compound & symmetry & theory & plasma energy in r2SCAN [eV] \\
\hline
orthorhombic Sc4Sb3Se & Cmmm, No. 65 & the bands' velocities (r2SCAN, with PBEsol's spin-orbit correction) & 3.46 \\